compound, symmetry, system, method, remark, result, expt.
BiCl3 (bismuth chloride), "P21/c, #14", -, r2SCAN+D4, -, theoretical density 4.39 g cm⁻³, BiCl3 (phase not stated): density 4.75 g/cm³ (298 K)
spinel AgIn5S8, -, -, DFT-r2SCAN, -, theoretical density 4.84 g cm⁻³; E_compound − E_competing phases -13 meV atom⁻¹; cohesive energy 3.47 eV/atom, "AgIn5S8 (spinel, Fd-3m): density 4.85 g/cm³ (directly measured, not X-ray)"
Ir2 Na1 Si2, "I4/mmm, #139", -, DFT-r2SCAN, -, theoretical density 9.48 g cm⁻³; E_compound − E_competing phases -43 meV atom⁻¹; cohesive energy 5.60 eV/atom; DOS at EF 0.45 per eV per atom, -
Ir3 Pd1 Ta4, "P4/mmm, #123", -, DFT-r2SCAN, -, formation energy from the elements -0.6 eV/atom, -
K2LiCoH6, Fm-3m, -, DFT-r2SCAN, -, calculated lowest direct bandgap 2.06 eV, -
Si4 V1 W1, "Cmmm, #65", using the TaWSi4 cell parameters, DFT-PBEsol, -, calculated energy gap 0.0 eV, -
B1 In1 N2, "P-4m2, #115", -, PET-OMAD-S (machine-learned potential), without LO-TO splitting, top zone-centre optical mode 890 1/cm, -
Ag (silver), -, -, LDA+SOC, -, calculated energy gap 0.0 eV, "band gap 0 eV (a metal, no gap)"
Te2SeO7, P-1, -, r2SCAN+D4, -, volume per atom 16 Å³/atom, -
K3 O2 Rb1, "P4/nmm, #129", -, DD-r2SCANH with spin-orbit coupling, -, DD-r2SCANH minimum direct gap minus fundamental gap 0.02 eV, -
Cl4 Mg1 Rb2, "I4/mmm, #139", -, r2SCAN0, -, calculated lowest direct bandgap 7.67 eV; theoretical density 2.79 g cm⁻³; E_compound − E_competing phases -5 meV atom⁻¹, -
Mo (molybdenum), -, +1% [111] uniaxial strain, DFT-r2SCAN, -, resistivity–mean free path product in the basal plane 6.276 10⁻¹⁶ Ω m²; ρλ figure of merit for c-axis transport 6.234 10⁻¹⁶ Ω m²; strain energy 1.471 meV atom⁻¹; applied uniaxial stress (σ > 0 for tension) 2.799 GPa, -
Ir7 Sc4 Si6, "Im-3m, #229", -, "PBEsol, at 300 K with vibrations", -, PBEsol volume at room temperature including vibrational effects 15.08 Å³/atom, -
Ga1 Si1 Sr1, "P-6m2, #187", -, r2SCAN+rVV10, -, formation energy from the elements -0.6 eV/atom, -
AlB2-type niobium diboride, -, at 2 GPa, PET-OMAD-S (machine-learned potential), -, GH 188.2 GPa; E_Hill 453.8 GPa; elastic modulus C11 533.8 GPa; elastic modulus C12 101.9 GPa; elastic modulus C13 177.2 GPa; elastic modulus C33 350.4 GPa, NbB2 (P6/mmm) at ambient pressure: Young's modulus 630 GPa
Na2 O6 Te1 Ti1, "Fm-3m, #225", -, DFT-HSE06, -, calculated energy gap 3.5 eV, -